When scheelite ZrGeO4(112) with a ζ-Fe2N-type W2C(101) overlayer is calculated with r2SCAN+rVV10 with HSE06 band edges (remark: this method failed a lab check: a barrier's change between two metals on one substrate), the Schottky barrier Φ_n is 1.35 eV and the Schottky barrier Φ_p is 4.47 eV.

When Dy4N2Te3 (space group #14) is calculated with r2SCAN+rVV10 shifted to the HSE06 gap, the refractive index at 589 nm for light polarized at 3° to a is 2.87, the refractive index at 589 nm approximately along c* is 3.11 and the refractive index along the b axis at 589 nm is 3.12.

We ran r2SCAN+rVV10 on orthorhombic Ag3PS4(100) covered by cubic Ag2O(100) and found that its shortest interatomic distance across the interface is 2.14 angstrom.

When normal spinel magnesium aluminate (under biaxial strain of -1.5% in the (110) plane, other dimensions fixed) is calculated with r2SCAN, the hole effective mass (harmonic mean over directions) is 2.076 m_0, the strain energy E_s is 7.148 meV atom⁻¹ and the average in-plane stress (σ_xx + σ_yy)/2 (tensile > 0) is -7.904 GPa.

When Sc3ZrN3 (space group #8) (spin-orbit: if heavy) is calculated with r2SCAN with the coupling to phonons, the electronic heat capacity coefficient calculated with r2SCAN, after any correction for spin-orbit interaction is 9.76 mJ/(mol K²).

We ran r2SCAN on Tm2Pd2Pb (space group #127) and found that its small-sphere absorption in water over the 400–700 nm range is 16 μm²/μm³ and its small-sphere absorption in water over the 700–1350 nm range is 5.5 μm²/μm³.

When Nb2O5 (space group C2/m) (+2% uniaxial strain along [001]) is calculated with r2SCAN, the lowest optical-branch frequency at the BZ center (negative for an imaginary mode) is 87.00 cm-1, the average electronic part of the relative permittivity is 3.935 and the long-wavelength refractive index n_∞ averaged over polarisation directions is 1.984. Measurements on unstrained Nb2O5 (B, C2/c) find a refractive index of 2.64 (at 632.8 nm).

We ran rVV10 on NbTe2 (space group P63/mmc) and found that its density of electronic states g(E) within roughly 0.4 eV on either side of the Fermi level is 0.700 states/eV per atom.